Computed values

Compound & Method & Remark & Result \\
\hline
amorphous Si:H (9 at.% H, density 2.249 g/cm³) & r2SCAN+rVV10 & a learned potential made the glass & elastic modulus (E) 105 GPa; average coordination number Z 4.00; mean bond length 2.350 Å; formation energy 0.251 eV atom⁻¹; P 0.84 GPa \\
amorphous SiC0.316 (density 2.525 g/cm³) & r2SCAN+rVV10 & a learned potential made the glass & elastic modulus (E) 162.137 GPa; mean bond length 2.155 Å; formation energy 0.233 eV atom⁻¹; P -2.485 GPa \\
amorphous Si:H (5 at.% H, density 2.335 g/cm³) & r2SCAN+rVV10 & a learned potential made the glass & elastic modulus (E) 117.636 GPa; mean bond length 2.344 Å; formation energy 0.256 eV atom⁻¹; P 1.939 GPa \\